Simulation summary

With PBEsol+DMFT, we obtain for NbCoSe2 in #115 (+3.6% biaxial strain in the (001) plane) an electronic specific heat coefficient of 14.448 mJ/(mol K²).
With PBEsol+DMFT, we obtain for TiPt2Se5Te in #8 (at 6 GPa) an electronic specific heat coefficient of 2.709 mJ/(mol K²).
With PBEsol+DMFT, we obtain for PdPtZnTe6 in #149 an electronic specific heat coefficient of 10.764 mJ/(mol K²).
Calculations on a film with its surfaces parallel to the (110) planes of Co2AlSi (about 8 Å thick (on the ordered crystal's own axes), with In for the outermost Al) with PBEsol+DMFT yield an electronic specific heat coefficient of 14.784 mJ/(mol K²).
With PBEsol+DMFT, we obtain for V5Se4 in I4/m an electronic specific heat coefficient of 24.732 mJ/(mol K²).
Calculations on Ti3ZnN2 in P63/mmc with PBEsol+DMFT yield an electronic specific heat coefficient of 6.420 mJ/(mol K²).
Calculations on CoPt2Ni8 in C2/m (-1% biaxial strain in the (010) plane) with PBEsol+DMFT yield an electronic specific heat coefficient of 204.4 mJ/(mol K²).
With PBEsol+DMFT, we obtain for the (10-11) face of Ti2Ta in #191 (4.5 Å film) an electronic specific heat coefficient of 15.528 mJ/(mol K²).
With PBEsol+DMFT, we obtain for LiNi2Sb in #225 an electronic specific heat coefficient of 6.660 mJ/(mol K²).
Calculations on TiCo5 in #216 (+2.25% biaxial strain in the (001) plane, other dimensions held) with PBEsol+DMFT yield an electronic specific heat coefficient of 94.38 mJ/(mol K²).
With PBEsol+DMFT, we obtain for the (101) face of Ba3Ni2O6 in #139 (3.8 Å film) an electronic specific heat coefficient of 79.84 mJ/(mol K²).
With PBEsol+DMFT, we obtain for CrCo5 in #123 an electronic specific heat coefficient of 52.884 mJ/(mol K²).
Calculations on Fe3Sn4 in #12 (at 4.5 GPa) with PBEsol+DMFT yield an electronic specific heat coefficient of 83.58 mJ/(mol K²).
Calculations on CuCo2Sn2 in #51 (+0.8% biaxial strain in the (100) plane) with PBEsol+DMFT yield an electronic specific heat coefficient of 14.415 mJ/(mol K²).
With PBEsol+DMFT, we obtain for TaNiCo2 in #123 an electronic specific heat coefficient of 20.744 mJ/(mol K²).
With PBEsol+DMFT, we obtain for Hf2VS4Te2 in #8 an electronic specific heat coefficient of 40.509 mJ/(mol K²).